{"compound": "CdHg3Se2Te2", "space_group": "Cm", "method": "HSE03", "computed band gap [eV]": 0.0}
{"compound": "Co3FeMo2", "space_group": "P6_3/mmc", "method": "r2SCAN", "reflectivity (450 nm) [%]": 60, "reflectivity (550 nm) [%]": 61, "reflectivity (633 nm) [%]": 60, "reflectivity (650 nm) [%]": 61}
{"compound": "CrAl", "space_group": "Fd-3m", "method": "r2SCAN", "separation of the two highest valence bands in the VBM spin channel [eV]": 0.00}
{"compound": "In3PtAg", "space_group": "P2/m", "method": "SCAN", "mean density of states in a window of roughly ±0.2 eV centred on E_F [states/eV per atom]": 0.242}
{"compound": "Zn3ZrSc2", "space_group": "P-3m1", "method": "r2SCAN", "V_zz at the Sc nucleus [×10²¹ V/m²]": 0.45, "Sc quadrupolar asymmetry parameter η_Q": 0.01, "magnitude of the Sc quadrupole coupling constant [MHz]": 2.39, "maximum scandium nuclear quadrupole resonance (NQR) frequency [MHz]": 0.513, "V_zz at the Zr nucleus [×10²¹ V/m²]": -2.85, "Zr quadrupolar asymmetry parameter η_Q": 0.05}
{"compound": "ScY3O6", "space_group": "Cmc2_1", "system": "Y on the Sc site (Y_Sc), at the allowed chemical potentials that minimize its formation energy", "method": "r²SCAN with HSE06 band edges", "E_form at the VBM (q = 0) [eV]": 0.38}
{"compound": "junction between La0.5Y0.5ScO3 and K0.5Ag0.5TaO3 (substrate: SrTiO3(001))", "method": "a dielectric-dependent hybrid + SOC", "valence band offset of the first layer with respect to the second layer [eV]": -0.331, "computed E_g(first layer) [eV]": 6.366, "computed E_g(second layer) [eV]": 3.496}
{"compound": "NpSc2PbO8", "space_group": "Cmmm", "method": "r2SCAN", "energy above hull (E_hull) [meV per atom]": 41, "cohesive energy of the solid [eV atom⁻¹]": 5.99, "ρ_calc [g/cm^3]": 7.02, "spin-orbit-corrected formation energy per atom [eV atom⁻¹]": -2.831}
{"compound": "hexagonal SmPO4", "method": "r2SCAN", "u_rms of Sm along c at 298 K [angstrom]": 0.066, "√⟨u_⊥c²⟩ of Sm at 298 K [angstrom]": 0.076, "u_rms of P along c at 298 K [angstrom]": 0.060, "√⟨u_⊥c²⟩ of P at 298 K [angstrom]": 0.082, "u_rms of O along c at 298 K [angstrom]": 0.083, "√⟨u_⊥c²⟩ of O at 298 K [angstrom]": 0.104}
{"compound": "NbSn2Se2Te4", "space_group": "P3m1", "method": "HSE06", "mean density of states in a window of roughly ±0.2 eV centred on E_F [states/eV per atom]": 0.637}
{"compound": "WNa2O4", "space_group": "Fd-3m", "method": "r2SCAN", "cell parameter a [angstrom]": 9.089, "experiment": "a = 9.13 Å (spinel, 298 K)"}
{"compound": "GaIn2Ca8", "space_group": "C2/m", "method": "r2SCAN", "net magnetic moment μ [Bohr magnetons per atom]": 0.1}